Simulation summary

Q: What does DFT-PBEsol give for PdBi2 (space group Fm-3m)?
A: The phonon-limited resistivity along the most conductive direction at 300 K, including spin-orbit coupling is 22.65 micro-ohm cm, the ratio of the largest to the smallest principal resistivity with spin-orbit coupling (SOC) is 1, the phonon-limited resistivity at 77 K from the Ziman formula, including spin-orbit coupling is 4.92 micro-ohm cm, the phonon-limited temperature coefficient of resistivity α (300 K, SOC included) is 0.342 % per K, the Drude relaxation time at 300 K with spin-orbit coupling is 10.9 fs and the PBEsol+SOC intraband plasma frequency is 4.46 eV.

Task: estimate the DFT-PBEsol result for NaHgBi (space group F-43m).
Answer: phonon-limited resistivity along the most conductive direction at 300 K, including spin-orbit coupling 32.06 micro-ohm cm, ratio of the largest to the smallest principal resistivity with spin-orbit coupling (SOC) 1, phonon-limited resistivity at 77 K from the Ziman formula, including spin-orbit coupling 7.13 micro-ohm cm, phonon-limited temperature coefficient of resistivity α (300 K, SOC included) 0.34 % per K, Drude relaxation time at 300 K with spin-orbit coupling 31.6 fs and PBEsol+SOC intraband plasma frequency 2.20 eV